CuGe2SiP4 [I-42m, tetragonal]
functional: r2SCAN meta-GGA
absorption of a small sphere in water (400 to 700 nm): 7.7 μm²/μm³
absorption of a small sphere in water (700 to 1350 nm): 11 μm²/μm³

Lu2RhCuGe4 [Amm2], -3% uniaxial strain along [010]
functional: MACE-MPA-0 (machine-learned potential)
energy relative to the unstrained cell: 1.261 meV/atom
uniaxial stress, positive in tension: -0.831 GPa